Computed values

Within r2SCAN, Al₅Ag₂Sr (space group Immm) is found to have a plasma energy ħω_p of 5.4 eV, a square root of the mean-square Fermi velocity of 0.93 ×10⁶ m/s, a N(EF) for both spins of 0.25 per eV per atom, an electron-phonon coupling strength of 0.34, a λtr of 0.33 and a median phonon energy weighted by α_tr²F(ω)/ω of 18 meV. Within r2SCAN, W₇Ti (space group P4/mmm) is found to have a plasma energy ħω_p of 6.1 eV, a square root of the mean-square Fermi velocity of 0.81 ×10⁶ m/s, an electron–phonon coupling-weighted log-average phonon energy ħω_log of 20 meV, a root-mean-square phonon energy ħω_2 weighted by electron–phonon coupling of 23 meV, a λ⟨(ħω)²⟩ of 88 meV² and a median phonon energy weighted by α²F(ω)/ω of 20 meV. Within r2SCAN, InCa (space group Pm-3m) is found to have a plasma energy ħω_p of 6.4 eV, a square root of the mean-square Fermi velocity of 1.02 ×10⁶ m/s, a N(EF) for both spins of 0.42 per eV per atom, an electron-phonon coupling strength of 0.56, a λtr of 0.75 and a median phonon energy weighted by α_tr²F(ω)/ω of 5.0 meV. Al₃Ru₄B₂ (space group P4/mmm) was studied in r2SCAN, where its Drude plasma frequency in the a direction equals 2.9 eV and its Drude plasma energy ħω_p in the c direction equals 4.2 eV. Pd₄SrP₂ (space group P4₂/mnm) was studied in r2SCAN, where its Drude plasma frequency in the a direction equals 3.0 eV and its Drude plasma energy ħω_p in the c direction equals 4.6 eV. Al₄Au₃PdSr₂ (space group P-4m2) was studied in r2SCAN, where its plasma energy ħω_p equals 4.8 eV, its square root of the mean-square Fermi velocity equals 0.65 ×10⁶ m/s, its N(EF) for both spins equals 0.43 per eV per atom, its electron-phonon coupling strength equals 0.48, its λtr equals 0.50 and its median phonon energy weighted by α_tr²F(ω)/ω equals 8.9 meV. Within r2SCAN, Ti7TaN8 (space group Fm-3m) is found to have a plasma energy ħω_p of 7.8 eV, a square root of the mean-square Fermi velocity of 0.74 ×10⁶ m/s, an electron–phonon coupling-weighted log-average phonon energy ħω_log of 29 meV, a root-mean-square phonon energy ħω_2 weighted by electron–phonon coupling of 37 meV, a λ⟨(ħω)²⟩ of 1300 meV² and a median phonon energy weighted by α²F(ω)/ω of 25 meV. Nb₂MgB₆ (space group P6/mmm) was studied in r2SCAN, where its Drude plasma frequency in the a direction equals 4.9 eV and its Drude plasma energy ħω_p in the c direction equals 3.5 eV. PbAgHo (space group P6₃mc) was studied in r2SCAN, where its Drude plasma frequency in the a direction equals 2.2 eV and its Drude plasma energy ħω_p in the c direction equals 1.4 eV. Within PBEsol with spin–orbit coupling, Ta₃TiC₄ (space group Pm-3m) is found to have a plasma energy ħω_p of 7.1 eV, a square root of the mean-square Fermi velocity of 0.82 ×10⁶ m/s, a N(EF) for both spins of 0.31 per eV per atom, an electron-phonon coupling strength of 0.62, a λtr of 0.79 and a median phonon energy weighted by α_tr²F(ω)/ω of 20 meV. Within r2SCAN, fluorite-type PtSn2 (space group Fm-3m) is found to have a plasma energy ħω_p of 5.9 eV, a square root of the mean-square Fermi velocity of 1.00 ×10⁶ m/s, an electron–phonon coupling-weighted log-average phonon energy ħω_log of 9.3 meV, a root-mean-square phonon energy ħω_2 weighted by electron–phonon coupling of 12 meV, a λ⟨(ħω)²⟩ of 45 meV² and a median phonon energy weighted by α²F(ω)/ω of 9.0 meV. Ta5As4 (space group I4/m) was studied in PBEsol with spin–orbit coupling, where its Drude plasma frequency in the a direction equals 2.2 eV and its Drude plasma energy ħω_p in the c direction equals 3.0 eV. Within r2SCAN, Er3Ir3Ga8 (space group Immm) is found to have a plasma energy ħω_p of 3.0 eV, a square root of the mean-square Fermi velocity of 0.37 ×10⁶ m/s, a N(EF) for both spins of 0.44 per eV per atom, an electron-phonon coupling strength of 0.49, a λtr of 0.50 and a median phonon energy weighted by α_tr²F(ω)/ω of 12 meV. Within PBEsol with spin–orbit coupling, La6Sn3O2 (space group I4/mmm) is found to have a plasma energy ħω_p of 2.1 eV, a square root of the mean-square Fermi velocity of 0.31 ×10⁶ m/s, an electron–phonon coupling-weighted log-average phonon energy ħω_log of 12 meV, a root-mean-square phonon energy ħω_2 weighted by electron–phonon coupling of 17 meV, a λ⟨(ħω)²⟩ of 85 meV² and a median phonon energy weighted by α²F(ω)/ω of 12 meV. HfGeS (space group P4/nmm) was studied in PBEsol with spin–orbit coupling, where its plasma energy ħω_p equals 3.0 eV, its square root of the mean-square Fermi velocity equals 0.59 ×10⁶ m/s, its electron–phonon coupling-weighted log-average phonon energy ħω_log equals 20 meV, its root-mean-square phonon energy ħω_2 weighted by electron–phonon coupling equals 23 meV, its λ⟨(ħω)²⟩ equals 91 meV² and its median phonon energy weighted by α²F(ω)/ω equals 20 meV. Within r2SCAN, stumpflite (PtSb) is found to have a Drude plasma frequency in the a direction of 6.5 eV and a Drude plasma energy ħω_p in the c direction of 6.5 eV.